{"formula": "Na3Cr(AsO4)(CO3)", "sg": "P21/m", "xc": "r²SCAN+U", "magnetic moment [μB/formula unit]": 0.00}
{"formula": "NdYAl2O6", "sg": "P21/m", "xc": "r²SCAN", "remark": "4f moments left out", "magnetic moment [μB per formula unit]": 0.00}
{"formula": "AgZnGaSe3", "sg": "Cc", "xc": "r²SCAN", "net magnetic moment [μB per formula unit]": 0.00}
{"formula": "K2CuAlP2", "sg": "Ibam", "xc": "GGA-PBE", "total magnetic moment [μB per formula unit]": 0.00}
{"formula": "Na2Sc2Si3O10", "sg": "P-1", "xc": "r²SCAN", "net magnetic moment [μB/formula unit]": 0.00}
{"formula": "CoAg2Cu", "sg": "P4/mmm", "xc": "SCAN", "remark": "another spin order may be lower", "net moment [μB/formula unit]": 1.99}
{"formula": "ZrCuZn5", "sg": "P4/mmm", "xc": "r²SCAN", "magnetic moment [μB per formula unit]": 0.00}
{"formula": "chromium monosilicide", "sg": "P213", "xc": "OFR2", "total spin moment per formula unit [μB]": 0.87}